With r2SCAN, we obtain for BaSrMgWO6 (space group F-43m) an elastic constant (C11) of 239 GPa, an elastic constant (C12) of 90.8 GPa and an elastic constant (C44) of 97.4 GPa. With r2SCAN, we obtain for Ti2Ni3CuAl2 (space group P3m1) an elastic constant (C11) of 292 GPa, an elastic constant (C12) of 108 GPa, an elastic constant (C13) of 94.1 GPa, an elastic constant (C33) of 291 GPa, an elastic constant (C44) of 56.7 GPa and an elastic constant (C14) of 1.8 GPa. Calculations on Sc2CrCo3 (space group P6_3/mmc) with r2SCAN yield an elastic constant (C11) of 215 GPa, an elastic constant (C12) of 110 GPa, an elastic constant (C13) of 58.7 GPa, an elastic constant (C33) of 148 GPa and an elastic constant (C44) of 14.2 GPa. With r2SCAN, we obtain for Y3Mg3PtCuAg (space group P-6) an elastic constant (C11) of 90.6 GPa, an elastic constant (C12) of 45.2 GPa, an elastic constant (C13) of 63.9 GPa, an elastic constant (C33) of 87.0 GPa and an elastic constant (C44) of 37.1 GPa. Calculations on V3O2Te4 (space group C2/m) with r²SCAN+rVV10 yield an elastic constant (C44) of 27.3 GPa, an elastic constant (C55) of 7.6 GPa, an elastic constant (C66) of 4.5 GPa, an elastic constant (C15) of 3.8 GPa, an elastic constant (C25) of 3.9 GPa and an elastic constant (C35) of 11.2 GPa. Calculations on NiAuSe4 (space group P2/m) with r2SCAN yield an elastic constant (C46) of 9.5 GPa. Calculations on ScMgAu4 (space group C2/m) with r2SCAN yield an elastic constant (C44) of 65.6 GPa, an elastic constant (C55) of 35.8 GPa, an elastic constant (C66) of 53.6 GPa, an elastic constant (C15) of 5.5 GPa, an elastic constant (C25) of -1.1 GPa and an elastic constant (C35) of 17.2 GPa. Calculations on Ti2Mn3Ge (space group P63/mmc) with r2SCAN yield an elastic constant (C11) of 220 GPa, an elastic constant (C12) of 27.8 GPa, an elastic constant (C13) of 29.0 GPa, an elastic constant (C33) of 249 GPa and an elastic constant (C44) of 82.7 GPa.